## AlSc₃N₄ (space group I4/mmm)
LAK results
remark: doubtful
conduction-band effective mass: 0.30 m₀

## cesium silver antimony chloride double perovskite (space group Fm3̄m), +2.4% biaxial strain in the (111) plane
r²SCAN results
conduction-band effective mass: 0.37 m₀